| Crystal | Space group | Functional | Result | experimental value |
|---|---|---|---|---|
| Li2PSe3 | P-31m | GGA-PBE | density 3.75 g/cm³; energy above competing phases -62 meV/atom; cohesive energy 3.16 eV/atom | - |
| PbLi2Rb2O4 | C2/m | r²SCAN | density 5.81 g/cm³; energy above competing phases -5 meV/atom; cohesive energy 3.65 eV/atom | - |
| WCu4Se5 | I-4 | r2SCAN+rVV10 | density 6.38 g/cm³; energy above competing phases 83 meV/atom; cohesive energy 4.07 eV/atom | - |
| ZnMgNF | P4/mmm | r²SCAN | density 4.72 g/cm³; energy above competing phases 207 meV/atom; cohesive energy 3.66 eV/atom | - |
| KNaTe | Pnma | r2SCAN+rVV10 | density 3.16 g/cm³; energy above competing phases -53 meV/atom; cohesive energy 2.73 eV/atom | - |
| TlHf3 | R3m | r²SCAN | density 13.52 g/cm³; energy above competing phases 48 meV/atom; cohesive energy 5.27 eV/atom; states at Fermi level 0.69 per eV per atom | - |
| Sn3CuBa | I4mm | r²SCAN | density 6.87 g/cm³; cohesive energy 3.56 eV/atom; states at Fermi level 0.25 per eV per atom | - |
| RhPdKF6 | P4mm | r²SCAN | density 4.31 g/cm³; energy above competing phases 99 meV/atom; cohesive energy 3.63 eV/atom; states at Fermi level 0.14 per eV per atom | - |
| AlLiB2O5 | C2/c | r²SCAN | density 2.23 g/cm³; energy above competing phases 18 meV/atom; cohesive energy 6.30 eV/atom | density 2.229 g/cm³ (X-ray density, powder XRD) |
| LuAuO2 | P63/mmc | r²SCAN | density 10.74 g/cm³; energy above competing phases 57 meV/atom; cohesive energy 5.78 eV/atom | - |
| Ni5Fe4Ge3 | I-4m2 | GGA-PBEsol | density 9.01 g/cm³; states at Fermi level 0.91 per eV per atom | - |
| ZnGaF5 | C2/c | r²SCAN | density 4.59 g/cm³; energy above competing phases 52 meV/atom; cohesive energy 3.96 eV/atom | - |
| HfVO7As | R3 | r²SCAN | density 3.86 g/cm³; cohesive energy 5.87 eV/atom | - |
| CoCs2O2 | I4/mmm | r2SCAN+rVV10 | density 4.56 g/cm³; energy above competing phases 50 meV/atom; cohesive energy 3.78 eV/atom | - |
| Bi2Ba2O5 | P2_1/c | r²SCAN | density 7.56 g/cm³; cohesive energy 4.63 eV/atom | - |
| SnTiF6 | R-3 | r2SCAN+U | density 3.69 g/cm³ | - |